Simulation summary

GaAu₂MgLa [I4̄m2] by DFT-r2SCAN → reflectance at a wavelength of 450 nm 47 %, reflectance at a wavelength of 550 nm 54 %, reflectance at a wavelength of 633 nm 62 %, reflectance at a wavelength of 650 nm 62 %
Au₈Cu₂Ge [Immm] by DFT-r2SCAN → reflectance at a wavelength of 450 nm 54 %, reflectance at a wavelength of 550 nm 67 %, reflectance at a wavelength of 633 nm 71 %, reflectance at a wavelength of 650 nm 72 %
ErPt2Si [Pnma] by DFT-r2SCAN → reflectance at a wavelength of 450 nm 48 %, reflectance at a wavelength of 550 nm 49 %, reflectance at a wavelength of 633 nm 51 %, reflectance at a wavelength of 650 nm 50 %
Pt₂Mg₃Sc₃ [P6̄2m] by DFT-r2SCAN → reflectance at a wavelength of 450 nm 55 %, reflectance at a wavelength of 550 nm 61 %, reflectance at a wavelength of 633 nm 65 %, reflectance at a wavelength of 650 nm 66 %
ZrTaTe4 [C2/m] by r2SCAN+rVV10 → reflectance at a wavelength of 450 nm 29 %, reflectance at a wavelength of 550 nm 29 %, reflectance at a wavelength of 633 nm 37 %, reflectance at a wavelength of 650 nm 39 %
In₂AgY [P4/mmm] by DFT-r2SCAN → reflectance at a wavelength of 450 nm 62 %, reflectance at a wavelength of 550 nm 63 %, reflectance at a wavelength of 633 nm 60 %, reflectance at a wavelength of 650 nm 60 %
SnIn₄Mg [C2/c] by DFT-r2SCAN → reflectance at a wavelength of 450 nm 87 %, reflectance at a wavelength of 550 nm 87 %, reflectance at a wavelength of 633 nm 87 %, reflectance at a wavelength of 650 nm 87 %
Au₃CuLa₃ [Imm2] by DFT-r2SCAN → reflectance at a wavelength of 450 nm 43 %, reflectance at a wavelength of 550 nm 54 %, reflectance at a wavelength of 633 nm 63 %, reflectance at a wavelength of 650 nm 64 %
AlNi₇Si₂ [I4/mmm] by DFT-r2SCAN → reflectance at a wavelength of 450 nm 50 %, reflectance at a wavelength of 550 nm 60 %, reflectance at a wavelength of 633 nm 64 %, reflectance at a wavelength of 650 nm 65 %
BaPtAu3 [P63/mmc] by DFT-r2SCAN → reflectance at a wavelength of 450 nm 44 %, reflectance at a wavelength of 550 nm 45 %, reflectance at a wavelength of 633 nm 48 %, reflectance at a wavelength of 650 nm 49 %
Ca2Rh4PtSb3 [P-4m2] by DFT-r2SCAN → reflectance at a wavelength of 450 nm 49 %, reflectance at a wavelength of 550 nm 51 %, reflectance at a wavelength of 633 nm 56 %, reflectance at a wavelength of 650 nm 58 %
Au₄MgCa [C2/m] by DFT-r2SCAN → reflectance at a wavelength of 450 nm 58 %, reflectance at a wavelength of 550 nm 70 %, reflectance at a wavelength of 633 nm 65 %, reflectance at a wavelength of 650 nm 64 %